[r2SCAN+rVV10] a-Ga₂O₃–SnO₂–In₂O₃ (44.4 mol% Ga₂O₃, 49.6 mol% SnO₂, 6 mol% In₂O₃) (remark: a learned potential made the glass): density = 5.961 g/cm³, Young's modulus = 128.981 GPa, mean coordination of the cations = 5.163, mean bond length = 1.987 Å, formation energy = -1.889 eV/atom
[r2SCAN+rVV10] AlIn₄AgSe₈ (P-42m, No. 111): density = 5.25 g/cm³, energy above competing phases = 10 meV/atom, cohesive energy = 3.46 eV/atom
[DFT (r2SCAN)] Sn₃PtRh₄La₂ (P-4m2, No. 115): density = 9.74 g/cm³
[DFT (r2SCAN)] PdV₂AsS₄ (P-3m1, No. 164): density = 5.130 g/cm³, mean distance to the nearest neighbour = 2.339 Å, lattice constant a = 3.150 Å, lattice constant c = 15.49 Å, mean distance from the As site to its 2 nearest neighbours = 2.559 Å